{"compound": "GeHf3", "space_group": "No. 223", "method": "PET-OMAD-S (machine-learned potential)", "incompressibility [GPa]": 111}
{"compound": "cubic perovskite F3KNi", "method": "r²SCAN+U", "incompressibility [GPa]": 86, "experiment": "bulk modulus = 83.41 GPa (perovskite, 298 K, isothermal, ultrasonic pulse)"}
{"compound": "BaLa2O5Pd", "space_group": "No. 127", "method": "r2SCAN", "incompressibility [GPa]": 123}
{"compound": "F6MgSn2", "space_group": "No. 14", "method": "r2SCAN", "incompressibility [GPa]": 12}